First-principles data

| Formula | Space group | Functional | Result |
|---|---|---|---|
| Rb3KBr4 | Pm-3m, cubic | PBEsol | volume of the unit cell 312.2 Å³; number of atoms in the cell 8 |
| Ti2ZrSe5Te | P3m1 | r2SCAN+rVV10 | unit cell volume (9 atoms) 218.3 Å³ |
| HfZrCl4F4 | P2, monoclinic | SevenNet-l3i5+D3(BJ) (machine-learned potential) | volume of the unit cell 223.3 Å³; number of formula units Z 1 |
| Sr2MgIn3Ag2 | I4mm, tetragonal | PBEsol | unit cell volume (Z = 2) 395.2 Å³ |